r2SCAN, from the optical spectrum run on CsAu3 (P-62m) finished: Drude plasma frequency = 6.05 eV
r2SCAN, from the optical spectrum run on Nb₂B₃ (No. 63) finished: Drude plasma frequency = 5.66 eV
r2SCAN, from the optical spectrum run on AlNb₂B₃ (No. 191), wavelength: 633, thickness: 10 finished: Drude plasma frequency = 5.67 eV
PBEsol, from the optical spectrum run on Cu₃S₂ (No. 113), wavelength: 633, thickness: 200 finished: Drude plasma frequency = 2.41 eV
r2SCAN, from the optical spectrum run on CsCl-type RuSi finished: Drude plasma frequency = 5.80 eV
r2SCAN, from the optical spectrum run on Pb₄Mo₃Y₂ (No. 71) finished: Drude plasma frequency = 2.16 eV
r2SCAN+rVV10, from the optical spectrum run on BiSnTe (P4/nmm) finished: Drude plasma frequency = 6.40 eV
PBEsol, from the optical spectrum run on Sn₄Mo₃Y₂ (No. 71), wavelength: 250, thickness: 10 finished: Drude plasma frequency = 2.91 eV
r2SCAN+rVV10, from the optical spectrum run on HgHf₂B₂Te (No. 164) finished: Drude plasma frequency = 4.44 eV
r2SCAN, from the optical spectrum run on Pd₂LiSi (No. 225) finished: Drude plasma frequency = 7.72 eV
r2SCAN, from the optical spectrum run on Ir₂AuS₄ (No. 10) finished: Drude plasma frequency = 2.05 eV
PBEsol, from the optical spectrum run on Ti2Au2Al (I4/mmm), wavelength: 300, thickness: 10 finished: Drude plasma frequency = 3.71 eV
r2SCAN+rVV10, from the optical spectrum run on Pt₂BaSb₂ (No. 129) finished: Drude plasma frequency = 4.32 eV
r2SCAN+rVV10, from the optical spectrum run on Bi₄Pt₄Li₇ (No. 215) finished: Drude plasma frequency = 5.33 eV
r2SCAN, from the optical spectrum run on InPd₂Ca (No. 225) finished: Drude plasma frequency = 6.93 eV
PBEsol, from the optical spectrum run on Hf₃SrS₆ (No. 12), wavelength: 633, thickness: 10 finished: Drude plasma frequency = 3.69 eV
PBEsol, from the optical spectrum run on Zr₃P₂Te (No. 194), wavelength: 633, thickness: 10 finished: Drude plasma frequency = 3.28 eV
r2SCAN, from the optical spectrum run on CaRhPdGe2 (I-4m2) finished: Drude plasma frequency = 4.27 eV
r2SCAN+rVV10, from the optical spectrum run on Y8Ru4N3 (P4/mmm), wavelength: 633, thickness: 10 finished: Drude plasma frequency = 4.16 eV
r2SCAN, from the optical spectrum run on TaHgS₂ (No. 39), wavelength: 1100, thickness: 10 finished: Drude plasma frequency = 3.33 eV
PBEsol, from the optical spectrum run on AlGa₂Mg₂ (No. 127), wavelength: 250, thickness: 10 finished: Drude plasma frequency = 7.70 eV
r2SCAN, from the optical spectrum run on ZnIr₂Ge₃ (No. 224) finished: Drude plasma frequency = 4.84 eV
r2SCAN, from the optical spectrum run on ZrHf₃P₄ (No. 156) finished: Drude plasma frequency = 3.31 eV
r2SCAN, from the optical spectrum run on Nb₃PbS₆ (No. 193) finished: Drude plasma frequency = 2.15 eV
r2SCAN+rVV10, from the optical spectrum run on Ti₂InSi₂N₅ (No. 166) finished: Drude plasma frequency = 5.35 eV
r2SCAN+rVV10, from the optical spectrum run on Ta₂CaNaN₄ (No. 166) finished: Drude plasma frequency = 3.67 eV
PBEsol, from the optical spectrum run on CaCu3Zn2 (P6/mmm), wavelength: 800, thickness: 10 finished: Drude plasma frequency = 6.92 eV